Calculated properties

Zr2Nb [Cmcm, no. 63]
functional: r2SCAN meta-GGA
unit cell volume: 257.5 Å³
number of atoms in the cell: 12

SnTaAsO6 [P312, no. 149]
functional: HISS
volume of the conventional unit cell: 104.2 Å³
number of atoms in the cell: 9
volume per atom: 11.58 Å³

NbMoSe2Te2 [P-6m2, no. 187]
functional: rev-vdW-DF2
unit cell volume (Z = 1): 140.1 Å³
volume per atom: 23.35 Å³

Lu4Zr3TiO14 [R-3m, no. 166]
functional: MACE-MPA-0 (machine-learned potential)
cell volume V (hexagonal axes): 833.4 Å³
number of formula units Z: 3

Y4Sb2Se3 [P-43m, no. 215]
functional: DFT-LDA
volume of the unit cell: 301.2 Å³
number of atoms in the cell: 9

SrCaFeNbO6 [Cc]
functional: r2SCAN meta-GGA
unit cell volume (80 atoms): 974.4 Å³

LiPH2 [P-421m]
functional: r2SCAN+rVV10
unit cell volume (Z = 2): 107.1 Å³

MgCd4S3Te2 [R3m, no. 160]
functional: HSE06 hybrid DFT
unit cell volume (hexagonal axes): 865.3 Å³
number of atoms in the cell: 30

lithium niobate-type magnesium titanate
functional: HSE06 hybrid DFT
volume of the unit cell (hexagonal axes): 303.7 Å³
number of formula units Z: 6
volume per atom: 10.12 Å³

Mg2Zr2Nb3B12 [R-3m, no. 166]
functional: r2SCAN meta-GGA
unit cell volume (hexagonal axes): 585.4 Å³
number of formula units Z: 3

K2ZnZrSeS3 [P1, no. 1]
functional: r2SCAN meta-GGA
cell volume (8 atoms): 235.2 Å³
volume per atom: 29.40 Å³

hcp argon [P63/mmc, no. 194]
functional: HSE06+D3
volume of the unit cell: 85.06 Å³
number of atoms in the cell: 2